Simulation summary

At the r²SCAN level, europium nickel boride (EuNi₄B) (P6/mmm, No. 191) (remark: One structure of this formula that might lie lower, EuNi4B (structure by analogy, space group Imma, with 36 atoms in its primitive cell), went uncalculated, so the energy above the hull may be too low) shows a formation energy relative to the convex hull of 0.0 meV/atom. At the r²SCAN level, a Ge substitutional on Al (Ge(Al)) (next to 6 Al and 6 Rh) in intermetallic Rh₂Al₅ (P6₃/mmc, No. 194) (1 out of 20) shows a lattice parameter a of 7.908 Å, a c-axis lattice parameter of 7.825 Å, an average distance from the dopant site to its 12 nearest neighbors of 2.665 Å and a relative variation of the volume per atom of 0.105 %. At the r²SCAN level, Hf4Ag3Au (P4mm) shows a R(450 nm) of 56 %, a R(550 nm) of 52 %, a R(633 nm) of 51 % and a R(650 nm) of 51 %. At the r2SCANh level, CrWO4 (Cmmm) shows an average volume per atom of 10.4 Å³ per atom. At the r²SCAN level, intermetallic Ni₃Sn₄ (R3̄m, No. 166) shows a mean Ni on-site force constant of 115 N/m and a mean Sn on-site force constant of 119 N/m. According to r2SCAN with HSE06 band edges, Be on B's site in Ba2BN2F (Pnma) has an E(-/0) - E_VBM of 1.01 eV and an E_CBM - E(-/0) of 2.68 eV. At the r2SCAN+rVV10 level, sodium cadmium chloride (NaCdCl₃) (Pnma, No. 62) shows an average volume per atom of 24.4 Å³ per atom. According to r²SCAN, intermetallic WFeRuZn (F4̄3m, No. 216) has a D(E_F) with spin-orbit interaction of 0.56 per eV per atom and an atomisation energy per atom including spin-orbit effects of 4.89 eV atom⁻¹. At the r2SCAN+rVV10 level, the rutile-type IrO₂ (100)/tetragonal BaSrTi₂O₆ (100) [perovskite (110)] interface (remark: this method failed a lab check: work of separation) shows a separation work of 2.66 J/m2. At the r²SCAN level, KNaAmNbO5 (P4/nmm) shows an average volume per atom of 14.9 Å³ per atom. At the r2SCAN+rVV10 level, amorphous Al₂₄.₃Si₁₄.₂O₅₄.₇N₆.₈ (remark: a learned potential made the glass) shows a mass density (ρ) of 2.92 g/cm^3. According to r²SCAN, RbLaW₂O₈ (rubidium lanthanum tungstate) (C2/m, No. 12) (evaluated at temperature T = 300 K) has a lattice thermal conductivity (k_L) of 2.3 W m⁻¹ K⁻¹, a κ_lat without phonon-isotope scattering of 2.3 W m⁻¹ K⁻¹, a κ_L at 100 nm grain size of 1.8 W m⁻¹ K⁻¹, a phonon thermal diffusivity D_ph of 1.1 mm²/s, a C_V of 2.16 MJ/(m³ K) and a heat-capacity-weighted relative anharmonic linewidth (% of phonon frequency) of 2.4. At the HISS level, chalcopyrite cadmium silicon phosphide shows a calculated band gap E_g of 2.27 eV. Experiment gives it a band gap of 2.2 eV (chalcopyrite, 298 K). According to r²SCAN, intermetallic Ca₂Pt₃ (Cmce, No. 64) has a V_zz(Ca) of -1.93 ×10²¹ V/m², an asymmetry parameter η of the Ca EFG tensor of 0.10, an absolute value of eQV_zz/h at the calcium nucleus of 1.90 MHz and a highest NQR transition frequency for Ca of 0.407 MHz. According to r2SCAN+rVV10, ZnInGaTe4 (I-4) has a hole eff. mass (ab plane) of 0.44 m_e and a hole effective mass along c of 0.57 m_e. At the r2SCANh level, Li₁₁AuZr₄Nb₄Te₈O₄₈ (P1, No. 1) shows a ΔE_f of -2.08 eV atom⁻¹. According to PBEsol+DMFT, intermetallic Sc₂CrCu₉ (P4/mmm, No. 123) has a largest persistent d-electron local moment in the paramagnet of 4.221 Bohr magnetons and a largest instantaneous d-shell magnetic moment of 4.316 Bohr magnetons. According to r2SCAN with spin–orbit coupling, hole carriers in fergusonite thulium niobate has a maximum S²σ/τ at 300 K of 10 ×10¹⁰ W/(m K² s), a maximum S²σ/τ at 600 K of 25 ×10¹⁰ W/(m K² s) and a maximum S²σ/τ at 900 K of 33 ×10¹⁰ W/(m K² s). At the HSE06 level, Li2Mn2OF6 (P-1) shows a calculated band gap E_g of 3.52 eV. According to r2SCAN with spin–orbit coupling, hole carriers in SrCu₂GeS₄ (P3₂21, No. 154) has an absolute Seebeck coefficient S(T = 900 K) at doping level N = 1e+18 cm⁻³ of 693 μV/K, an absolute Seebeck coefficient S(T = 900 K) at doping level N = 1e+19 cm⁻³ of 496 μV/K, an absolute Seebeck coefficient S(T = 900 K) at doping level N = 1e+20 cm⁻³ of 303 μV/K and an absolute Seebeck coefficient S(T = 900 K) at doping level N = 1e+21 cm⁻³ of 137 μV/K. According to r²SCAN, a (101) slab of yttrium manganese germanide (YMnGe) (Pnma, No. 62) (terminated by YGe over Y) has a surface energy per unit area of 1.26 J/m2. According to r²SCAN, strontium indium germanide (Sr₂In₇Ge) (P4̄m2, No. 115) has an average volume per atom of 28.7 Å³ per atom. According to r2SCAN+rVV10, AgInS₂ (AIS) (Pmn2₁, No. 31) has an ε_2^inter(3 eV) of 3.2 and an ε_2^inter(5 eV) of 6.0. According to r²SCAN, the (201) surface of FeGe (C2/m) has a surface energy per unit area of 1.33 J/m2.